* NaF (Cmcm, orthorhombic): r²SCAN unit cell volume 97.04 Å³, number of formula units Z 4
* Ba8SbAs3H4 (I4mm, tetragonal): GGA-PBEsol unit cell volume (Z = 2) 905.2 Å³
* InAl2As2Bi (Pm): GGA-PBEsol unit cell volume 325.8 Å³, number of atoms in the cell 12, volume per atom 27.15 Å³
* VPd3 (Fmmm): HSE03 (remark: doubtful) unit cell volume 239.7 Å³, number of atoms in the cell 16
* CdBiP (C2, monoclinic): BEEF-vdW unit cell volume (12 atoms) 357.8 Å³, volume per atom 29.82 Å³
* W3Ni (Cmmm, orthorhombic): r²SCAN unit cell volume (8 atoms) 116.7 Å³, volume per atom 14.59 Å³
* Cs-I: GGA-PBE unit cell volume (2 atoms) 233.1 Å³
* TiMoGe2Si2 (Amm2, orthorhombic): GGA-PBEsol unit cell volume (12 atoms) 172.2 Å³
* VTl2F4 (I4/mmm, tetragonal): PET-OMat-S (machine-learned potential) unit cell volume (Z = 2) 255.4 Å³
* ordered Mg0.5Zn0.5SiP2 (P2221, orthorhombic): r2SCAN+rVV10 unit cell volume 316.5 Å³, number of atoms in the cell 16
* TaWMo2N4 (P-3m1, trigonal): r2SCAN+SOC unit cell volume 81.53 Å³, number of atoms in the cell 8, volume per atom 10.19 Å³
* SrPtGa (P213, cubic): PET-OMat-S (machine-learned potential) unit cell volume 308.0 Å³, number of atoms in the cell 12
* Sr2Au2Sn (C2/m, monoclinic): HSE unit cell volume (Z = 2) 276.5 Å³
* La4Zn2In (R-3m, rhombohedral): GGA-PBEsol unit cell volume (hexagonal axes) 592.0 Å³, number of atoms in the cell 21
* PtTe (P63/mmc, hexagonal): r²SCAN unit cell volume (Z = 2) 87.60 Å³
* CaMnGeO5 (C2/c, monoclinic): r2SCAN+U unit cell volume (32 atoms) 365.4 Å³, volume per atom 11.42 Å³
* alpha-Ti: MEAM (force field) unit cell volume (2 atoms) 34.70 Å³
* NaAgCl2 (P4/mmm, tetragonal): PBE+D3(BJ) unit cell volume 86.16 Å³, number of atoms in the cell 4, volume per atom 21.54 Å³
* perovskite Ti3AlC: DFT-LDA unit cell volume 69.28 Å³, number of atoms in the cell 5
* CaCu4Au (Cmmm, orthorhombic): r²SCAN unit cell volume (Z = 2) 189.0 Å³, volume per atom 15.75 Å³
* Na3PO4 (I-42m): r2SCAN+rVV10 unit cell volume (16 atoms) 213.3 Å³
* RbSnInCl6 (P312, trigonal): PET-OMAD-S (machine-learned potential) unit cell volume 298.5 Å³, number of atoms in the cell 9
* inverse perovskite Rb3AuO: GGA-PBEsol unit cell volume 163.7 Å³, number of formula units Z 1
* wurtzite ZnTe: PBE+D3(BJ) unit cell volume 114.1 Å³, number of atoms in the cell 4, volume per atom 28.53 Å³